Simulation summary

When LuRh₃In₂ in No. 191 is calculated with DFT (r2SCAN), the unit-cell volume (Z = 1) is 114.3 Å³ and the volume per atom is 19.05 Å³. When W₄Se₅Te₃ in No. 156 is calculated with PET-OMat-S+D3(BJ) (machine-learned potential), the unit-cell volume (12 atoms) is 258.9 Å³ and the volume per atom is 21.57 Å³. When LiGe₂Br₅ in No. 8 is calculated with r²SCAN+rVV10, the unit-cell volume (16 atoms) is 464.2 Å³. We ran GFN1-xTB (tight binding) on Ga₂Al₄NAs₅ in No. 156 and found that its unit-cell volume is 247.4 Å³ and its number of atoms in the cell is 12. We ran rMS-RPBEl on TaW2Mo5 in I4/mmm and found that its unit-cell volume (Z = 2) is 254.3 Å³. When TaIn₂ in No. 123 is calculated with r²SCAN+SOC, the unit-cell volume (3 atoms) is 64.34 Å³. We ran DFT (r2SCAN) on GeSb₂Se₂Te₂ in No. 119 and found that its unit-cell volume (14 atoms) is 411.2 Å³ and its volume per atom is 29.37 Å³. We ran DFT (r2SCAN) on Sr₃Cu₉Si₂ in No. 71 and found that its unit-cell volume is 509.9 Å³ and its number of formula units Z is 2. When SrMgBiH in No. 156 is calculated with DFT (PBEsol), the unit-cell volume (4 atoms) is 94.36 Å³. We ran DFT (r2SCAN) on La2PdCu3 in Imm2 and found that its unit-cell volume is 253.2 Å³ and its number of formula units Z is 2. When Ca₃MgSn₂ in No. 122 is calculated with DFT (r2SCAN), the unit-cell volume is 795.6 Å³, the number of atoms in the cell is 24 and the volume per atom is 33.15 Å³. We ran DFT (r2SCAN) on In2GaAlAs4 in Cm and found that its unit-cell volume (16 atoms) is 407.7 Å³.